crystal, space group, theory, remark, result
RbGeBr₂F, P2₁/m, r²SCAN+rVV10, -, closest Ge–F contact distance 1.80 angstrom; closest Ge–Br contact distance 2.55 angstrom; closest Rb–F contact distance 2.76 angstrom
VNiGa₂, P4/mmm, r²SCAN, -, free-carrier plasma frequency 2.97 eV; root mean square (RMS) electron velocity on the Fermi surface 2.90 ×10⁵ m/s; ρ_0λ product 18.5 ×10⁻¹⁶ Ω m²
glassy GaInSe (atomic ratio Ga:In:Se = 13:8:79), -, r²SCAN with HSE06's shift, a learned potential made the glass, real part of the refractive index at 1550 nm 2.793
Ca₂FeTaO₆, P2₁/m, r²SCAN+U, -, bulk-to-shear modulus ratio 1.84; longitudinal elastic wave velocity (v_l) 7.16 km/s; shear wave velocity 4.02 km/s; average sound velocity 4.48 km/s; θ_Debye 586 K; κ_min 1.6 W/m-K
SrCaPdPt, Amm2, r²SCAN, -, DOS at the Fermi level 0.19 per eV per atom
BaPtAs, P-6m2, r²SCAN+rVV10, -, average volume per atom 25.6 Å3/atom
Hg₇S₂Te₅, R3m, MACE-MPA-0 (machine-learned potential), -, C44 11.97 GPa; Poisson's ratio (Voigt–Reuss–Hill average) 0.336; longitudinal wave velocity of the polycrystalline aggregate 2.755 km/s; polycrystalline shear wave velocity 1.370 km/s; Debye characteristic temperature from elastic data 140.9 K
NbTa₂W₃, Amm2, r²SCAN, -, bulk resistivity at room temperature 8.6 micro-ohm cm